r2SCAN+rVV10 run on monolayer GeSe on Re(10-10) (remark: the sheet didn't stay whole) finished: unrelaxed work of separation = 3.98 J/m², spacing = 1.83 Å, work function of the contact = 4.81 eV, change of vacuum level on adding the sheet = -0.519 eV